formula  symmetry  method  remark  result
LiKCN2  P2/c, No. 13  r2SCAN  -  unit-cell volume 137.2 Å³; number of formula units Z 2; volume per atom 13.72 Å³
AlGa2InSb4  I-4, No. 82  r2SCAN  -  unit-cell volume 488.1 Å³; number of formula units Z 2
VWSTe3  P3m1, No. 156  r2SCAN+rVV10  -  unit-cell volume 285.3 Å³; number of formula units Z 2
PdMgBa  P4/nmm, No. 129  r2SCAN  -  unit-cell volume (6 atoms) 171.7 Å³
HgCdMg2SeTe3  Pm, No. 6  PBEsol  -  unit-cell volume 256.4 Å³; number of formula units Z 1
IF3  Cmc2_1, No. 36  SevenNet-l3i5+D3(BJ) (machine-learned potential)  -  unit-cell volume (16 atoms) 261.1 Å³; volume per atom 16.32 Å³
NiMn  P-6m2, No. 187  PBEsol  not the ground state; doubtful  unit-cell volume (Z = 1) 20.54 Å³; volume per atom 10.27 Å³
AuS  P6_3mc, No. 186  MACE-MPA-0 (machine-learned potential)  -  unit-cell volume (Z = 2) 92.05 Å³
W8ScBa7O32  P1, No. 1  B3LYP  -  unit-cell volume 827.5 Å³; number of atoms in the cell 48; volume per atom 17.24 Å³
ZnMgS2  R3m, No. 160  PBEsol  -  unit-cell volume (hexagonal axes) 250.1 Å³; number of atoms in the cell 12
TaTiBa2O6  Fm-3m, No. 225  PET-OMAD-S (machine-learned potential)  -  unit-cell volume (40 atoms) 524.0 Å³
C19H7BF10O  P-1  r2SCAN+rVV10  -  unit-cell volume 781.3 Å³; number of atoms in the cell 76